{"compound": "Mn(OH)Cl", "space_group": "No. 31", "method": "r2SCAN+U+rVV10", "magnetic moment [μB/formula unit]": 0.00}
{"compound": "GdPt3B", "space_group": "No. 99", "method": "r²SCAN", "remark": "the magnetic order is undecided", "magnetic moment [μB/formula unit]": 0.00}
{"compound": "Tc6Ru2H", "space_group": "No. 225", "method": "r²SCAN", "magnetic moment [μB/formula unit]": 0.00}
{"compound": "MgMn3CoNi3", "space_group": "No. 166", "method": "r²SCAN", "magnetic moment [μB/formula unit]": 14.0}
{"compound": "Sc2OsGa", "space_group": "No. 225", "method": "r²SCAN", "magnetic moment [μB/formula unit]": 0.00}
{"compound": "AuInP2S6", "space_group": "P-31c", "method": "r2SCAN+rVV10", "magnetic moment [μB/formula unit]": 0.00}
{"compound": "CuAl2-type iron distannide", "method": "r²SCAN", "magnetic moment [μB/formula unit]": 0.00}
{"compound": "La3Fe6Si2Ge", "space_group": "No. 12", "method": "HSE06", "remark": "another spin order may be lower", "magnetic moment [μB/formula unit]": 14.12}
{"compound": "magnesium pyrosulfate", "space_group": "No. 44", "method": "HSE06", "magnetic moment [μB/formula unit]": 0.00}
{"compound": "Sc4ZrN5", "space_group": "I4/mmm", "method": "r²SCAN", "magnetic moment [μB/formula unit]": 0.00}
{"compound": "barium platinate", "space_group": "No. 185", "method": "HSE06", "magnetic moment [μB/formula unit]": 0.00}
{"compound": "CaNiGe", "space_group": "No. 129", "method": "r²SCAN", "magnetic moment [μB/formula unit]": 0.00}